Simulation summary

## Mg2OSe in Pmmn, O vacancy
r²SCAN with HSE06 band edges results
remark: further charges may be stable
(+/2+) charge transition level above the VBM: 1.11 eV
(+/2+) charge transition level below the CBM: 2.46 eV
(0/+) charge transition level above the VBM: 1.85 eV
(0/+) charge transition level below the CBM: 1.72 eV

## ScMnFe2C in P4/mmm
PET-OMat-S (machine-learned potential) results
elastic constant C44: 53.18 GPa
ν (Hill average): 0.316
longitudinal sound velocity vl (polycrystalline): 6.461 km s⁻¹
polycrystalline transverse sound velocity: 3.351 km s⁻¹
Debye temperature from elastic constants: 495.3 K

## Hg3SeS2 (001) surface in Cc, terminated by a half layer of Hg, with SeS2 beneath
r²SCAN+rVV10 results
mean specific surface energy: 0.66 J m⁻²
isotropic part of the mean tensile surface stress: 0.7 N/m

## Rb2ZnTe2 in Ibam
r²SCAN+SOC results
SOC-induced valence-band spin splitting: 0.00 meV
valence-band spin-splitting coefficient α: 0.00 eV Å
conduction-band spin splitting: 0.00 meV
spin-splitting strength α in the conduction band: 0.00 eV Å

## TaAg2Pt2 in Cm
DFT-r2SCAN results
atomic volume: 16.2 Å^3/atom

## Ba2LaCu2CoO7 (100) surface in Pmmm, Cu2CoO5-terminated, with Ba2LaO2 beneath
DFT-r2SCAN results
work function: 5.96 eV

## TiRh6Al in P4/mmm
DFT-r2SCAN results
interband contribution to ε2 at 0.5 eV: 81
interband contribution to ε2 at 0.75 eV: 56
interband contribution to ε2 at 1 eV: 68
interband contribution to ε2 at 1.25 eV: 54
interband contribution to ε2 at 1.5 eV: 55
interband contribution to ε2 at 2 eV: 40

## BaNbSbO6 in P-31c, point defect Cr_{Nb}
r²SCAN with HSE06 band edges results
(0/+) charge transition level above the VBM: 1.45 eV
(0/+) charge transition level below the CBM: 2.76 eV
(-/0) charge transition level above the VBM: 2.48 eV
(-/0) charge transition level below the CBM: 1.72 eV
(2-/-) charge transition level above the VBM: 3.71 eV

## Sc8P4S3 in C2/m
DFT-r2SCAN results
optical reflectivity R at 450 nm: 31 %
optical reflectivity R at 550 nm: 29 %
optical reflectivity R at 633 nm: 24 %
optical reflectivity R at 650 nm: 25 %

## Dy3AsS2 in Immm
DFT-r2SCAN results
formation enthalpy: -2.15 eV per atom

## LaRhGa2 in P21/m
DFT-r2SCAN results
perceptual lightness L*: 78
CIE 1976 a* coordinate: 1
color parameter b*: 2
CIELAB chroma: 3

## Cs2TlCl3 in Immm
DFT-PBEsol results
softest optical mode frequency at q = 0 (negative if unstable): -49.88 1/cm

## kiddcreekite Cu6SnWS8
DFT-r2SCAN results
energy above the ground-state hull: 0.0 meV/atom
cohesive energy: 4.13 eV per atom
crystallographic density Dx: 4.95 g cm⁻³
DFT+SOC formation energy: -0.486 eV per atom
observed: density = 4.917 g/cm³ (cubic, calculated from X-ray cell)

## Ni21Ge2B6 in Fm-3m
DFT-r2SCAN results
net magnetic moment μ: 0.05 μ_B/atom

## PdPtTeO6 in P-31c
DFT-r2SCAN results
net magnetic moment μ: 0.00 μ_B/atom

## langasite-type Ca3Ga3TaSi2O14, conduction electrons
HSE06+SOC results
maximum power factor per unit relaxation time (PF/τ) at 300 K: 4.8 ×10¹⁰ W/(m K² s)
maximum power factor per unit relaxation time (PF/τ) at 600 K: 13 ×10¹⁰ W/(m K² s)
maximum power factor per unit relaxation time (PF/τ) at 900 K: 18 ×10¹⁰ W/(m K² s)